Calculated properties

TeSe2 [No. 166] | HSE06 + SOC | thermoelectric power of the undoped crystal parallel to the a axis at room temperature -312 μV K⁻¹ | thermoelectric power of the undoped crystal parallel to the a axis at 600 K -106 μV K⁻¹ | thermoelectric power of the undoped crystal parallel to the a axis at 900 K -56 μV K⁻¹ | thermopower S (undoped, c direction, 600 K) -5 μV K⁻¹ | thermopower S (undoped, c direction, 900 K) 58 μV K⁻¹
PbSe2 [No. 205] | r²SCAN + SOC (remark: The undoped crystal's own electrons and holes change the coefficient by 10 μV/K or more up to 10¹⁸ per cm³ at 300 K, up to 10¹⁹ at 600 K and up to 10¹⁹ at 900 K, and the second set's often at heavier doping and lower temperature too. Those values hang on the gap, and on giving electrons and holes the same relaxation time. r2SCAN usually makes a gap too narrow. HSE06 gives these bands a gap of 0.32 eV) | intrinsic Seebeck coefficient at room temperature -62 μV K⁻¹ | intrinsic Seebeck coefficient at 600 K 84 μV K⁻¹ | intrinsic Seebeck coefficient at 900 K 124 μV K⁻¹
GeRuSe [No. 31] | r²SCAN + SOC (remark: The undoped crystal's own electrons and holes change the coefficient by 10 μV/K or more up to 10¹⁸ per cm³ at 600 K and up to 10²⁰ at 900 K, and the second set's often at heavier doping and lower temperature too. Those values, of which some even have their sign reversed, hang on the gap, and on giving electrons and holes the same relaxation time. r2SCAN usually makes a gap too narrow. HSE06 gives these bands a gap of 1.10 eV) | thermoelectric power of the undoped crystal parallel to the a axis at 600 K -235 μV K⁻¹ | thermoelectric power of the undoped crystal parallel to the a axis at 900 K -196 μV K⁻¹ | undoped b-axis Seebeck coefficient at 600 K -241 μV K⁻¹ | undoped b-axis Seebeck coefficient at 900 K -208 μV K⁻¹ | thermopower S (undoped, c direction, 600 K) 302 μV K⁻¹ | thermopower S (undoped, c direction, 900 K) 235 μV K⁻¹
Sr2AgCuSe2F2 [No. 115] | r²SCAN + SOC | thermoelectric power of the undoped crystal parallel to the a axis at 900 K -444 μV K⁻¹ | thermopower S (undoped, c direction, 900 K) -888 μV K⁻¹
WSb2O6 [P-1] | r²SCAN + SOC | intrinsic S(900 K) along the σ_max axis -456 μV K⁻¹ | intrinsic S at T = 900 K along the principal axis with the second-largest σ -872 μV K⁻¹ | undoped Seebeck coefficient along the third-best conducting direction at 900 K 781 μV K⁻¹
V2WO8 [No. 8] | r²SCAN + SOC | intrinsic Seebeck coefficient at 900 K -233 μV K⁻¹
NaAuSe2 [No. 14] | r²SCAN + SOC (remark: The undoped crystal's own electrons and holes change the coefficient by 10 μV/K or more up to 10¹⁹ per cm³ at 900 K, and the second set's often at heavier doping and lower temperature too. Those values hang on the gap, and on giving electrons and holes the same relaxation time. r2SCAN usually makes a gap too narrow. HSE06 gives these bands a gap of 1.56 eV) | intrinsic S(600 K) along the σ_max axis -599 μV K⁻¹ | intrinsic S(900 K) along the σ_max axis -413 μV K⁻¹ | intrinsic S at T = 600 K along the principal axis with the second-largest σ -196 μV K⁻¹ | intrinsic S at T = 900 K along the principal axis with the second-largest σ -215 μV K⁻¹ | undoped Seebeck coefficient along the third-best conducting direction at 600 K -308 μV K⁻¹ | undoped Seebeck coefficient along the third-best conducting direction at 900 K -210 μV K⁻¹
arsenopyrite-type RuSbTe | r²SCAN + SOC (remark: The undoped crystal's own electrons and holes change the coefficient by 10 μV/K or more up to 10¹⁸ per cm³ at 600 K and up to 10¹⁹ at 900 K, and the second set's often at heavier doping and lower temperature too. Those values hang on the gap, and on giving electrons and holes the same relaxation time. r2SCAN usually makes a gap too narrow. HSE06 gives these bands a gap of 1.05 eV) | intrinsic S(600 K) along the σ_max axis 178 μV K⁻¹ | intrinsic S(900 K) along the σ_max axis 55 μV K⁻¹ | intrinsic S at T = 600 K along the principal axis with the second-largest σ 290 μV K⁻¹ | intrinsic S at T = 900 K along the principal axis with the second-largest σ 188 μV K⁻¹ | undoped Seebeck coefficient along the third-best conducting direction at 600 K 46 μV K⁻¹ | undoped Seebeck coefficient along the third-best conducting direction at 900 K 19 μV K⁻¹
Cd3SiO5 [No. 129] | r²SCAN + SOC | thermoelectric power of the undoped crystal parallel to the a axis at 900 K -620 μV K⁻¹ | thermopower S (undoped, c direction, 900 K) -706 μV K⁻¹
Ag2As3 [C2/m] | HSE06 + SOC | intrinsic S(600 K) along the σ_max axis -248 μV K⁻¹ | intrinsic S(900 K) along the σ_max axis -206 μV K⁻¹ | intrinsic S at T = 600 K along the principal axis with the second-largest σ -500 μV K⁻¹ | intrinsic S at T = 900 K along the principal axis with the second-largest σ -323 μV K⁻¹ | undoped Seebeck coefficient along the third-best conducting direction at 600 K 69 μV K⁻¹ | undoped Seebeck coefficient along the third-best conducting direction at 900 K -13 μV K⁻¹
CoP3 [Im-3] | HSE06 + SOC | intrinsic Seebeck coefficient at room temperature 123 μV K⁻¹ | intrinsic Seebeck coefficient at 600 K 64 μV K⁻¹ | intrinsic Seebeck coefficient at 900 K 54 μV K⁻¹
cubic antiperovskite Sr3PN | r²SCAN + SOC (remark: The undoped crystal's own electrons and holes change the coefficient by 10 μV/K or more up to 10¹⁸ per cm³ at 900 K, and the second set's often at heavier doping and lower temperature too. Those values hang on the gap, and on giving electrons and holes the same relaxation time. r2SCAN usually makes a gap too narrow. HSE06 gives these bands a gap of 1.29 eV) | intrinsic Seebeck coefficient at 600 K -139 μV K⁻¹ | intrinsic Seebeck coefficient at 900 K -108 μV K⁻¹
ZrTi2N4 [No. 63] | r²SCAN + SOC (remark: The undoped crystal's own electrons and holes change the coefficient by 10 μV/K or more up to 10²¹ per cm³ at 300 K, up to 10²¹ at 600 K and up to 10²¹ at 900 K, and the second set's often at heavier doping and lower temperature too. Those values hang on the overlap, and on giving electrons and holes the same relaxation time. r2SCAN can close a real gap. HSE06 gives these bands no gap) | thermoelectric power of the undoped crystal parallel to the a axis at room temperature -20 μV K⁻¹ | thermoelectric power of the undoped crystal parallel to the a axis at 600 K -34 μV K⁻¹ | thermoelectric power of the undoped crystal parallel to the a axis at 900 K -42 μV K⁻¹ | undoped b-axis Seebeck coefficient at room temperature -3 μV K⁻¹ | undoped b-axis Seebeck coefficient at 600 K -2 μV K⁻¹ | undoped b-axis Seebeck coefficient at 900 K 5 μV K⁻¹
BaSrMgBi2 [Cmc21] | r²SCAN + SOC (remark: The undoped crystal's own electrons and holes change the coefficient by 10 μV/K or more up to 10¹⁹ per cm³ at 600 K and up to 10¹⁹ at 900 K, and the second set's often at heavier doping and lower temperature too. Those values, of which some even have their sign reversed, hang on the gap, and on giving electrons and holes the same relaxation time. r2SCAN usually makes a gap too narrow. HSE06 gives these bands a gap of 0.32 eV) | intrinsic Seebeck coefficient at room temperature 35 μV K⁻¹ | intrinsic Seebeck coefficient at 600 K -22 μV K⁻¹ | intrinsic Seebeck coefficient at 900 K -32 μV K⁻¹
ZrGeTe4 [No. 36] | HSE06 + SOC | intrinsic Seebeck coefficient at 600 K -46 μV K⁻¹ | intrinsic Seebeck coefficient at 900 K -32 μV K⁻¹
HgCdTe2 [No. 122] | r²SCAN + SOC (remark: The undoped crystal's own electrons and holes change the coefficient by 10 μV/K or more up to 10¹⁸ per cm³ at 300 K, up to 10¹⁹ at 600 K and up to 10¹⁹ at 900 K, and the second set's often at heavier doping and lower temperature too. Those values, of which some even have their sign reversed, hang on the gap, and on giving electrons and holes the same relaxation time. r2SCAN usually makes a gap too narrow. HSE06 gives these bands a gap of 0.48 eV) | intrinsic Seebeck coefficient at room temperature -168 μV K⁻¹ | intrinsic Seebeck coefficient at 600 K -107 μV K⁻¹ | intrinsic Seebeck coefficient at 900 K -87 μV K⁻¹